Cu6InSn [P-6m2] | DFT-r2SCAN | unit cell volume 111.6 Å³ | number of formula units Z 1
Sr₂K₂NiO₂Se₂ [I4/mmm] | DFT-r2SCAN (remark: doubtful) | conventional cell volume (18 atoms) 380.1 Å³